DFT results

| compound | space group | functional | result |
|---|---|---|---|
| Zr₃MoIr₂ | Cmmm | DFT-r2SCAN | unit cell volume 214.9 Å³; number of formula units Z 2 |
| FeRhSi₂ | P4/mmm | mBEEF | cell volume V (Z = 1) 46.21 Å³ |
| MgHf₂OsIr₂ | P4/mmm | DFT-r2SCAN | unit cell volume 98.82 Å³; number of formula units Z 1 |
| Ti₇GeNb₈Sb₈O₄₈ | P1 | r2SCANh | unit cell volume 873.4 Å³; number of formula units Z 1; volume per atom 12.13 Å³ |